DFT results

Mg2LaTaO6 in R-3, no. 148 by r²SCAN → static dielectric constant ε0 42.6